Calculated properties

We ran r2SCAN meta-GGA on rhombohedral Co3Ga3Ge (R-3m) and found that its electrons per atom (filled shells, Ge 4s) is 1.3, its band centre from the Fermi level (filled shells, Ge 4s) is -9.79 eV, its electrons per atom (filled shells, Ge 4p) is 2.8 and its band centre from the Fermi level (filled shells, Ge 4p) is -4.73 eV. When orthorhombic Ca6PdAg2 (Immm) is calculated with r2SCAN meta-GGA, the states at the Fermi level is 0.62 per eV per atom. We ran r2SCAN meta-GGA on monoclinic MgCd3S3Se (Cm) and found that its energy of formation is -1.00 eV/atom. When monoclinic VMoAs4 (Cm) is calculated with r2SCAN meta-GGA, the shear modulus is 96.1 GPa, the Young's modulus is 233 GPa, the Poisson ratio is 0.21, the density is 7.46 g/cm³, the hydrostatic bulk modulus is 134 GPa and the universal anisotropy index is 0.17. We ran r2SCAN meta-GGA on monoclinic Sc6PtAs2Se3 (C2/m) and found that its unscreened plasma energy of free electrons is 2.58 eV, its least unscreened plasma energy over polarisations is 1.90 eV, its lowest plasmon is 17.25 eV, its sunlight absorbed by an opaque piece is 58 %, its daylight through a 10 nm film is 50 % and its width of hyperbolic range is 0.00 eV. We ran the study of doping limits (r2SCAN+rVV10, against HSE06's band edges) on monoclinic KIn5S8 (C2/m) and found that its n-type doping limit below the conduction-band bottom is 0.20 eV and its p-type doping limit above the valence-band top is 0.63 eV. We ran r2SCAN+rVV10 on Bi2Se3(0001)/PbSe(100), coincidence cell 2 and found that its work of separation is 0.330 J/m², its shortest distance across is 3.38 Å and its interface dipole is 0.479 eV. When orthorhombic Sc6CoCu5 (Immm) is calculated with r2SCAN meta-GGA, the plasma frequency is 3.10 eV, the rms Fermi velocity is 3.10 ×10⁵ m/s, the resistivity times mean free path is 17.0 ×10⁻¹⁶ Ω m², the lowest plasma frequency is 2.76 eV, the highest plasma frequency is 3.34 eV and the resistivity times mean free path along best axis is 15.6 ×10⁻¹⁶ Ω m². We ran r2SCAN meta-GGA on orthorhombic Ba3Pt4Ge4 (Immm) and found that its mean Bader basin volume (Ba) is 25.2 Å³, its mean Bader basin volume (Pt) is 26.2 Å³ and its mean Bader basin volume (Ge) is 20.1 Å³. When the (101) surface plane of tetragonal Ti2Rh4Ni2B (I4/mmm) (thickness t = 8.8 Å) is calculated with r2SCAN meta-GGA, the surface energy is 2.37 J/m2. We ran HSE06 hybrid DFT on PrAsO4 (I41/a) (remark: 4f levels left out) and found that its calculated least direct gap is 6.30 eV. We ran r2SCAN+rVV10 on amorphous Sb2Se3 (remark: a learned potential made the glass) and found that its mean Born charge (Sb) is 3.18 e and its mean Born charge (Se) is -2.12 e. When palmierite-type Ba3V2O8 (under biaxial strain of -2% in the (0001) plane) is calculated with G0W0+BSE, the binding energy of the lowest direct exciton is 1.938 eV, the energy of the lowest bright exciton is 4.617 eV and the refractive index at 589 nm with excitons is 1.945. When monoclinic Sc2Te2Se (Cc) is calculated with AM05, the mean electron mass is 0.75 m_e. We ran r2SCAN+rVV10 on rhombohedral Tl3U3VSe8 (R-3m) and found that its site moments (U) is 2.28 μB and its site moments (V) is 2.40 μB. We ran r2SCAN+rVV10 with HSE06 band edges on O-site N (NO) in tetragonal Ba4Bi2O (I4mm) and found that its transition level above valence band (0/-1) is 0.01 eV and its transition level below conduction band (0/-1) is 1.06 eV. When Sr2RhIr3Sn4 (P-4m2) is calculated with r2SCAN meta-GGA, the unscreened plasma energy of free electrons is 3.49 eV, the least unscreened plasma energy over polarisations is 2.01 eV, the lowest plasmon is 12.47 eV, the plasmonic quality −ε1/ε2 at 633 nm is 0.44, the sunlight absorbed by an opaque piece is 39 % and the daylight through a 10 nm film is 33 %. We ran r2SCAN+U on orthorhombic YFeO3 (Pnma) and found that its vibrational free energy (50 K) is 62 meV/atom, its vibrational free energy (100 K) is 61 meV/atom, its vibrational free energy (200 K) is 53 meV/atom, its vibrational free energy (298 K) is 37 meV/atom, its vibrational free energy (600 K) is -49 meV/atom and its vibrational free energy (1000 K) is -219 meV/atom. We ran r2SCAN meta-GGA on the (201) surface plane of monoclinic CaGa4O7 (C2/c) and found that its surface energy is 1.20 J/m2. We ran r2SCAN meta-GGA on monoclinic Ca3Pt4Ga2 (C2/m) and found that its bulk modulus is 88 GPa. When tetragonal RaAuOF (P4/nmm) is calculated with r2SCAN meta-GGA, the energy of formation is -1.88 eV/atom. When monoclinic C10H12N2O4Zn (P2/c) is calculated with r2SCAN+rVV10 shifted to the HSE06 gap, the refractive index at long wavelengths is 1.74, the electronic permittivity is 3.03, the refractive index at 589 nm is 1.78, the birefringence at long wavelengths is 0.281, the birefringence at 589 nm is 0.316 and the Abbe number is 27. When the AgSb0.25Ta0.75O3/KSb0.75Nb0.25O3 interface, (001) orientation, at the in-plane lattice constant of KSb0.75Nb0.25O3 is calculated with a dielectric-dependent hybrid + SOC, the hole barrier from the first layer into the second is 0.799 eV, the calculated first layer's gap is 3.348 eV and the calculated second layer's gap is 3.201 eV. We ran HSE06 hybrid DFT on Ti2InN (P63/mmc) and found that its volume is 14.1 Å³/atom.